{"compound": "NaMnGe2O6", "space_group": "C2/c", "method": "HSE06", "theoretical band gap [eV]": 2.74}
{"compound": "ordered ScP0.5Sb0.5", "space_group": "P6_3/mmc, #194", "method": "r2SCAN", "bulk modulus [GPa]": 85}
{"compound": "LaMgRhSi2", "space_group": "I-4m2, #119", "method": "r2SCAN", "volume [Å³/atom]": 18.9}
{"compound": "ZrTi5Ir6", "space_group": "Immm, #71", "method": "r2SCAN", "volume [Å³/atom]": 15.3}
{"compound": "Ti2Pt3Zn2", "space_group": "R-3m, #166", "system": "Zn-site Al, 1 in 8", "method": "r²SCAN+rVV10+SOC", "substitution energy [eV]": -0.52}
{"compound": "Sc3NiRu2", "space_group": "P4/mmm", "method": "r2SCAN", "formation energy [eV/atom]": -0.59}
{"compound": "CsPb2CeCl8", "space_group": "P2/m, #10", "method": "r²SCAN+U", "net magnetic moment [μB/atom]": 0.08}
{"compound": "Ag3Ga3Sn", "space_group": "P6_3/mmc, #194", "method": "r2SCAN", "resistivity times mean free path along worst axis [×10⁻¹⁶ Ω m²]": 14.8}
{"compound": "CsGaThS4", "space_group": "P2_1/m, #11", "method": "r²SCAN+rVV10 shifted to the HSE06 gap", "onset of direct absorption at 1 per μm [eV]": 3.66, "theoretical onset above band gap [eV]": 0.60, "onset of direct absorption at 10 per μm [eV]": 3.86, "direct absorption at 589 nm [per μm]": 0.00, "efficiency of an ideal solar cell 0.5 μm thick by direct absorption [%]": 0.9}
{"compound": "Ca3LaFe4O12", "space_group": "Pm, #6", "method": "r²SCAN+U", "nearest neighbours (Fe–O) [Å]": 1.90, "nearest neighbours (Ca–O) [Å]": 2.33, "nearest neighbours (La–O) [Å]": 2.42}
{"compound": "Ca2Ni2In", "space_group": "Cmmm, #65", "method": "r2SCAN", "site moments (Ni) [μB]": 0.12}
{"compound": "Eu3VO5(OH)3", "space_group": "P2_1/m, #11", "method": "r2SCAN", "electrons per atom (filled shells, O 2p)": 4.8, "band centre from the Fermi level (filled shells, O 2p) [eV]": -4.02, "electrons per atom (filled shells, H 1s)": 0.3, "band centre from the Fermi level (filled shells, H 1s) [eV]": -7.12}
{"compound": "melt-quenched amorphous Ta0.58Y0.34Zr0.08O2.12", "method": "r2SCAN", "remark": "a learned potential made the glass", "static dielectric constant": 19.269}
{"compound": "NiRhGe2", "space_group": "Pmc2_1, #26", "method": "r2SCAN", "absorption of a small sphere in water (400 to 700 nm) [μm²/μm³]": 12, "absorption of a small sphere in water (700 to 1350 nm) [μm²/μm³]": 4.1}
{"compound": "a-Co18Fe71Nb11", "method": "r2SCAN", "remark": "a learned potential made the glass; some cells are partly ordered; this method failed its lab check", "vibrational thermal conductivity at 300 K [W/(m K)]": 0.93}
{"compound": "Sr3YAg4", "space_group": "P4/mmm, #123", "method": "r2SCAN", "interband ε2 (0.5 eV)": 45, "interband ε2 (0.75 eV)": 18, "interband ε2 (1 eV)": 11, "interband ε2 (1.25 eV)": 7.1, "interband ε2 (1.5 eV)": 5.1, "interband ε2 (2 eV)": 6.3}